CsAsS3 (space group No. 64) / r2SCAN+rVV10 / unit-cell volume 1228 Å³ / number of formula units Z 8
Al2In2As3Sb (space group No. 38) / GGA-PBEsol / unit-cell volume (16 atoms) 430.0 Å³ / volume per atom 26.87 Å³
SbSO (space group No. 139) / LAK / unit-cell volume (Z = 4) 217.8 Å³
PbSrNa2I6 (space group No. 146) / WC / unit-cell volume (hexagonal axes, 30 atoms) 1231 Å³
V4Ta2O9 (space group No. 150) / r2SCAN+U / unit-cell volume (Z = 2) 334.2 Å³
Zn10NiMg (space group No. 44) / PET-OMat-S (machine-learned potential) / unit-cell volume (Z = 2) 351.0 Å³ / volume per atom 14.62 Å³
Cu3Na2O4 (space group No. 71) / GGA-PBEsol / unit-cell volume (Z = 2) 198.3 Å³
CdSiPBi (space group I212121) / r2SCAN+D4 / unit-cell volume 421.8 Å³ / number of formula units Z 4 / volume per atom 26.36 Å³
NbS2Cl2 (space group No. 12) / PBE+D3(BJ) / unit-cell volume (Z = 4) 420.9 Å³
Al2Ru3MnMo2 (space group No. 224) / r²SCAN / unit-cell volume (16 atoms) 225.0 Å³ / volume per atom 14.06 Å³
GdS2H (space group No. 14) / r2SCAN+rVV10 / unit-cell volume 314.7 Å³ / number of atoms in the cell 16 / volume per atom 19.67 Å³
In2CuLiSe2S2 (space group No. 5) / PBEsol+D3 / unit-cell volume 361.7 Å³ / number of atoms in the cell 16 / volume per atom 22.61 Å³
Bi2UY (space group No. 123) / r²SCAN / unit-cell volume (4 atoms) 132.1 Å³
Hf6N (space group No. 51) / r²SCAN / unit-cell volume (Z = 2) 274.3 Å³
CdPbSSe (space group No. 25) / GGA-PBEsol / unit-cell volume (Z = 1) 124.4 Å³
Nb6KS8 (space group No. 147) / r²SCAN / unit-cell volume (Z = 1) 276.6 Å³
fluorite-type tin(IV) oxide / HSE / unit-cell volume (Z = 4) 129.1 Å³
columbite manganese(II) niobate / r2SCANh / unit-cell volume (Z = 4) 420.5 Å³
Ca3VN3 (space group Cmcm) / MACE-MPA-0 (machine-learned potential) / unit-cell volume 448.8 Å³ / number of atoms in the cell 28
Ga12Ag2Te19 (space group No. 1) / r2SCAN+rVV10 / unit-cell volume 1084 Å³ / number of atoms in the cell 33
Y3KS3TeSe (space group No. 174) / PET-OMat-S (machine-learned potential) / unit-cell volume 367.5 Å³ / number of formula units Z 1 / volume per atom 40.83 Å³
HgMgSe2 (space group Pmmn) / r2SCAN+rVV10 / unit-cell volume 216.2 Å³ / number of formula units Z 2
Ga6P5As (space group C222) / PET-OMAD-S (machine-learned potential) / unit-cell volume 492.2 Å³ / number of atoms in the cell 24 / volume per atom 20.51 Å³
MgNiMnF6 (space group Pmn21) / r2SCAN+U / unit-cell volume 211.1 Å³ / number of formula units Z 2
Mo2ZrC (space group No. 65) / r2SCAN+SOC / unit-cell volume 119.8 Å³ / number of atoms in the cell 8
CoFe6Ge (space group No. 166) / r²SCAN / unit-cell volume (hexagonal axes, Z = 3) 283.0 Å³
monoclinic strontium monoaluminate / vdW-DF-cx / unit-cell volume 383.9 Å³ / number of formula units Z 4
NbSSe (space group P-3m1) / DFT-LDA / unit-cell volume (Z = 2) 118.1 Å³
Ti2SnTe6 (space group No. 12) / r2SCAN+rVV10 / unit-cell volume (Z = 2) 539.7 Å³
PtMgSrSi2 (space group No. 22) / r²SCAN / unit-cell volume 386.7 Å³ / number of formula units Z 4
Cd3Be2Se5 (space group Imm2) / HSE / unit-cell volume (20 atoms) 470.8 Å³
RuNiMg2As2 (space group No. 72) / r²SCAN / unit-cell volume (24 atoms) 389.3 Å³